Calculated properties

* FeIn₂Se₄ (iron diindium tetraselenide) (space group I4̄2m): PBEsol unit cell volume (Z = 2) 374.2 Å³
* HfNbCN (space group P4/mmm): r²SCAN unit cell volume 45.85 Å³, number of atoms in the cell 4
* β-NiZn (space group Pm-3m): MACE-MPA-0 (machine-learned potential) unit cell volume (2 atoms) 24.14 Å³
* PbFCl-type calcium fluoride bromide: r²SCAN unit cell volume 124.3 Å³, number of formula units Z 2
* GaNi₆Co (space group P4/mmm): PBEsol unit cell volume 85.54 Å³, number of atoms in the cell 8
* CoBi₂O₅ (space group P1̄): r2SCAN+U+rVV10 unit cell volume (Z = 4) 414.4 Å³
* Al₅Co₆Fe (space group P4/mmm): r²SCAN unit cell volume (12 atoms) 136.6 Å³, volume per atom 11.38 Å³
* SnSi₄C (space group Cm): r2SCAN+SOC unit cell volume (12 atoms) 224.6 Å³
* ScZnRbCl₆ (space group P3̄1c): r2SCAN+rVV10 unit cell volume (18 atoms) 514.1 Å³
* Hf₄CN₃ (space group Pm3̄m): CHGNet 0.3.0 (machine-learned potential) unit cell volume (8 atoms) 95.02 Å³
* Pr₇O₈Te₂ (space group R3̄m): r2SCAN+D4 unit cell volume (hexagonal axes) 983.8 Å³, number of atoms in the cell 51, volume per atom 19.29 Å³
* PbRaS₂ (space group P2₁/c): r²SCAN unit cell volume 533.4 Å³, number of formula units Z 4